We ran r2SCAN+rVV10 on Ba2NH [P63/mmc] and found that its formation energy is -0.7 eV atom⁻¹.
We ran PBEsol+DMFT at 600 K, paramagnetic on Ni₂MnF₆ [P4₂/mnm] (double counting: following, kelvin: 600) and found that its DMFT spectral gap in the paramagnetic state is 6.6 eV, its maximum persistent local magnetic moment along one axis in the paramagnetic state (DMFT) is 4.9 μ_B and its maximum DMFT instantaneous local moment √⟨m_z²⟩ is 4.92 μ_B.
We ran r2SCAN meta-GGA on KLaTaMoO₆ [C2/c] and found that its crystal density is 7.02 g/cm3 and its crystal binding energy relative to isolated atoms is 6.41 eV atom⁻¹.
When Cs₂ZrAs₂O₆ [P-3m1] is calculated with r2SCAN meta-GGA, the magnetization M is 0.0 Bohr magnetons per atom.